Computed values

r2SCAN gives monoclinic Sc₃CoBi (P2₁/m, no. 11) an elastic constant C46 of 1.2 GPa.
r2SCAN predicts that tetragonal Sr₂CuZn₄Ge₃ (P-4m2, no. 115) has an elastic constant C11 of 121 GPa, an elastic constant C13 of 49.9 GPa, an elastic constant C33 of 111 GPa and an elastic constant C66 of 32.5 GPa.
r2SCAN predicts that orthorhombic YVFe₁₁ (Imm2, no. 44) has an elastic constant C44 of 66.2 GPa, an elastic constant C55 of 74.5 GPa and an elastic constant C66 of 84.4 GPa.
r2SCAN gives monoclinic ordered W₀.₅Mo₀.₅ (P2₁/m, no. 11) an elastic constant C46 of 20.7 GPa.
r2SCAN gives orthorhombic Sc₃PdSe (Cmcm, no. 63) an elastic constant C11 of 138 GPa, an elastic constant C12 of 63.7 GPa, an elastic constant C13 of 47.4 GPa, an elastic constant C22 of 108 GPa, an elastic constant C23 of 71.0 GPa and an elastic constant C33 of 135 GPa.
r2SCAN+rVV10 gives trigonal BaSr₂Bi₂ (P-3m1, no. 164) an elastic constant C11 of 48.2 GPa, an elastic constant C12 of 21.8 GPa, an elastic constant C13 of 21.5 GPa, an elastic constant C33 of 21.5 GPa, an elastic constant C44 of 21.4 GPa and an elastic constant C14 of -1.3 GPa.
r2SCAN predicts that monoclinic Y₂Pd₃Ge₂ (C2/m, no. 12) has an elastic constant C11 of 175 GPa, an elastic constant C12 of 104 GPa, an elastic constant C13 of 57.4 GPa, an elastic constant C22 of 165 GPa, an elastic constant C23 of 97.5 GPa and an elastic constant C33 of 214 GPa.
r2SCAN gives Ag6ZnGa5 (C2/m) an elastic constant C46 of 0.5 GPa.
r2SCAN gives YScO3 (Imma) an elastic constant C44 of 84.3 GPa, an elastic constant C55 of 47.9 GPa and an elastic constant C66 of 82.2 GPa.
r2SCAN+rVV10 predicts that orthorhombic RbYbBr₃ (Pnma, no. 62) has an elastic constant C11 of 40.9 GPa, an elastic constant C12 of 14.1 GPa, an elastic constant C13 of 20.9 GPa, an elastic constant C22 of 45.6 GPa, an elastic constant C23 of 14.8 GPa and an elastic constant C33 of 26.9 GPa.
r2SCAN gives orthorhombic HfNb₂C₂ (Immm, no. 71) an elastic constant C44 of 84.1 GPa, an elastic constant C55 of 165 GPa and an elastic constant C66 of 131 GPa.
r2SCAN gives BaRhGa4 (Pmma) an elastic constant C11 of 108 GPa, an elastic constant C12 of 53.3 GPa, an elastic constant C13 of 33.0 GPa, an elastic constant C22 of 106 GPa, an elastic constant C23 of 37.5 GPa and an elastic constant C33 of 77.1 GPa.